Computed values

O3-type sodium chromite, at 300 K / r2SCAN+U / v_median of heat carriers along the axis of largest κ: 3.2 km s⁻¹ / median phonon scattering time for heat-carrying modes in the direction of best heat conduction: 5.7 ps
hexagonal Cu₉Mn₃Pr₂P₇ (P6̄) / r2SCAN / 3p orbital population per P atom (occupied states): 4.2 / occupied P 3p band center relative to the Fermi level: -4.58 eV
monoclinic GaAuY (C2/m) / r2SCAN / interband part of Im ε(ω) at a photon energy of 3 eV: 8.9 / interband part of Im ε(ω) at a photon energy of 5 eV: 9.7
Ga4GeSb2Te (Cm) / optB88-vdW (remark: doubtful: it includes the strain energy of another functional's geometry) / energy relative to the I4̄2m ordering: 23.35 meV atom⁻¹
Ca2HfPt4Ge3 (P-4m2) / r2SCAN / shear modulus G: 33.5 GPa / Young's modulus: 91.9 GPa / Poisson's ratio: 0.37 / density: 10.9 g cm⁻³ / bulk modulus (K): 115 GPa / Ranganathan–Ostoja-Starzewski anisotropy index: 0.58
rhombohedral Al₃Pd₄Sc (R3̄m) / r2SCAN / perceptual lightness L*: 76 / a* (CIELAB colour): -1 / CIELAB b*: 5 / chroma (C*ab): 5
rhombohedral Sn₂Pd₃Sc₂ (R3m) / r2SCAN / N(EF) with SOC: 0.67 per eV per atom
orthorhombic ordered W₀.₅Mo₀.₅S₂ (Amm2), hole carriers / HSE06 with spin–orbit coupling / thermoelectric power (TEP) at 900 K with doping of 1e+18 per cubic centimetre: 597 μV K⁻¹ / thermoelectric power (TEP) at 900 K with doping of 1e+19 per cubic centimetre: 400 μV K⁻¹ / thermoelectric power (TEP) at 900 K with doping of 1e+20 per cubic centimetre: 211 μV K⁻¹ / thermoelectric power (TEP) at 900 K with doping of 1e+21 per cubic centimetre: 88 μV K⁻¹
rhombohedral Ta₂Ca₃Na₂O₉ (R32) / r2SCAN / electron Fröhlich parameter αe: 3.20 / e⁻ polaron binding energy: 192 meV / electron-polaron mass m_pol: 1.6 m0 / Fröhlich electron-phonon coupling parameter for holes: 6.47 / effective LO phonon energy ħω_LO: 57 meV
tetragonal Pt₁₄FeTi (P4/mmm) / r2SCAN / NN Fe–Pt separation: 2.73 Å / NN Pt–Pt separation: 2.73 Å / NN Ti–Pt separation: 2.73 Å
trigonal AlIn₂AsSb₂ (P3m1), +2% biaxial strain in the (0001) plane / PET-OMat-S (machine-learned potential) / wavenumber of the lowest-lying optical phonon at the Brillouin zone centre (negative if imaginary): 20.99 cm-1
corundum-type Ta₂Mg₄O₉, Mg-on-Ta antisite / HSE06 (remark: further charges may be stable) / zero-phonon transition energy for electron capture by the q = -2 defect: 3.64 eV / relaxation energy for electron capture in charge state -2: 1.26 eV / average phonon energy for electron capture in charge state -2: 61 meV / Huang–Rhys factor S (lower bound, electron capture, q = -2): 20.7 / classical activation energy for non-radiative electron capture by a centre of charge -2: 1.12 eV / PL peak position for radiative electron capture by the -2 charge state: 2.38 eV